DFT results

1. Ti5V2MnC8 (space group I4/mmm): r²SCAN (remark: the magnetic order is undecided) magnetization M 0.14 μB/atom
2. CoPt5 (space group Amm2): r²SCAN magnetization M 0.00 μB/atom
3. chalcopyrite lithium thioindate: r2SCAN+rVV10 magnetization M 0.00 μB/atom
4. Ti4NbAl (space group Cmmm): r²SCAN magnetization M 0.00 μB/atom
5. NbNi9Cu2 (space group P4/mmm): r²SCAN magnetization M 0.28 μB/atom
6. Mn4Al3B2 (space group Cmmm): r²SCAN magnetization M 0.00 μB/atom
7. Li4RhZrO6 (space group C2): r²SCAN magnetization M 0.08 μB/atom
8. MnPt9Au2 (space group P4/mmm), -1.5% isotropic strain within the (100) plane: r²SCAN (remark: doubtful: the run may have ended in a false, metastable or unconverged electronic or spin state) magnetization M 0.02 μB/atom
9. FeNi6Ge (space group P4/mmm), +1.6% uniaxial strain along [001], other dimensions held: SCAN magnetization M 0.79 μB/atom
10. K2WMo2ReO12 (space group P4/mmm): r²SCAN magnetization M 0.00 μB/atom
11. Rb2Tl2RhO6 (space group C2/m): r²SCAN magnetization M 0.09 μB/atom
12. α-gallium oxyhydroxide (space group Pnma): r2SCAN+rVV10 magnetization M 0.00 μB/atom
13. CsPtO2 (space group Cmcm): r2SCAN+rVV10 magnetization M 0.00 μB/atom
14. Ti5Ge3 (space group P63/mcm): SCAN magnetization M 0.00 μB/atom
15. BaLa2CuO5 (space group I4/mcm): r²SCAN magnetization M 0.00 μB/atom; vs measured: BaLa2CuO5 (La 422-phase, tetragonal P4/mbm): saturation moment per atom 0.95 μB (per Cu atom)
16. Cd2SnSiP4 (space group I-4): r²SCAN magnetization M 0.00 μB/atom
17. CoFe5 (space group Amm2): HSE magnetization M 2.63 μB/atom
18. Na2Ga3N3H2 (space group R3m): HSE magnetization M 0.00 μB/atom
19. thortveitite-type cobalt pyrophosphate: r²SCAN magnetization M 0.55 μB/atom
20. Sc4B3Bi (space group P-6m2): r²SCAN (remark: the magnetic order is undecided) magnetization M 0.01 μB/atom
21. CsRuSe2 (space group C2/c): r²SCAN magnetization M 0.00 μB/atom
22. K3Y2PuO6 (space group C2/m): r²SCAN magnetization M 0.00 μB/atom
23. double perovskite tricalcium tungstate: r²SCAN magnetization M 0.00 μB/atom
24. Zr2Co3Ru (space group P63/mmc): r²SCAN magnetization M 0.00 μB/atom
25. ScTiAg4 (space group P4/mmm): r²SCAN magnetization M 0.00 μB/atom
26. La4Mn5Si4O22 (space group C2/m): r2SCAN+U magnetization M 0.00 μB/atom
27. Mn2AlO4 (space group Pnma): r2SCAN+U magnetization M 0.00 μB/atom
28. AgCd2AlS4 (space group Pmn21): HSE magnetization M 0.00 μB/atom
29. Y2NiSb2 (space group P-4m2): r²SCAN magnetization M 0.00 μB/atom
30. Cu3Zn(OH)6Cl2 (space group P-3m1): r2SCAN+rVV10 magnetization M 0.17 μB/atom
31. B2 TiCo (space group Pm-3m): OFR2 magnetization M 0.45 μB/atom
32. KTlGa2S4 (space group C2/c): r²SCAN magnetization M 0.00 μB/atom